Computed values

Calculations on C40 tantalum disilicide (TaSi2) in P6422, #181 with r2SCAN yield a vibrational entropy (50 K) of 3.0 J/(mol K), a vibrational entropy (100 K) of 15.3 J/(mol K), a vibrational entropy (200 K) of 45.3 J/(mol K), a vibrational entropy (298 K) of 69.6 J/(mol K), a vibrational entropy (600 K) of 117.9 J/(mol K) and a vibrational entropy (1000 K) of 155.4 J/(mol K). When TaSi2 (P6422) is measured, the standard entropy is 75.3 J/(mol K) (hexagonal, 298 K).

With r2SCAN, we obtain for Al1 Ga1 Li2 Se4 in I-4, #82 a vibrational entropy (50 K) of 30.4 J/(mol K), a vibrational entropy (100 K) of 84.0 J/(mol K), a vibrational entropy (200 K) of 176.8 J/(mol K), a vibrational entropy (298 K) of 244.8 J/(mol K), a vibrational entropy (600 K) of 376.8 J/(mol K) and a vibrational entropy (1000 K) of 476.8 J/(mol K).